ZrAuTl (F-43m), temperature: 300 / Boltzmann equation in r2SCAN / average κL (r2SCAN, 300 K) 8.94 W/m·K / lowest principal lattice thermal conductivity at 300 K from the phonon Boltzmann equation with r2SCAN force constants 8.94 W/m·K / max/min LTC anisotropy at 300 K (DFT-r2SCAN + BTE) 1.00 / r2SCAN BTE mode-averaged phonon linewidth normalized by frequency at 300 K 1.10 % / ratio of coherence conductivity κc to total lattice thermal conductivity κL at 300 K (BTE with the r2SCAN functional) 1.00 %
S2 Si1 Zn2 (Pmn21), temperature: 300 / Boltzmann equation in r2SCAN / average κL (r2SCAN, 300 K) 15.7 W/m·K / r2SCAN BTE mode-averaged phonon linewidth normalized by frequency at 300 K 1.53 % / ratio of coherence conductivity κc to total lattice thermal conductivity κL at 300 K (BTE with the r2SCAN functional) 3.20 %